Simulation summary

1. MgHg$_{3}$Te$_{4}$ (P-4m2, #115): PET-MAD-S 1.6 (machine-learned potential) unit cell volume (8 atoms) 280.5 Å³, volume per atom 35.06 Å³